Computed values

LaRuP [P4/nmm] by MACE-MPA-0 (machine-learned potential) (remark: doubtful: it relaxed to a cell whose proportions differ from the given one's by over 8%) → cell volume V 129.8 Å³, number of atoms in the cell 6
Co4Ni5Cu [Cm] by PBEsol → cell volume V (20 atoms) 209.7 Å³
MoAl4 [I4/m] by PBEsol → cell volume V (10 atoms) 150.6 Å³
MoW7 [P4/mmm] by GFN1-xTB (tight binding) → cell volume V 137.7 Å³, number of formula units Z 1
InGaSb2 [P-4m2] by r2SCAN → cell volume V 255.5 Å³, number of formula units Z 2
gallium(III) telluride [Cc] by HSE06 → cell volume V 643.2 Å³, number of formula units Z 4
Sc3InN4 [Pm-3m] by LAK → cell volume V 96.17 Å³, number of formula units Z 1
open-framework silicon (Si24) by LDA → cell volume V (24 atoms) 514.9 Å³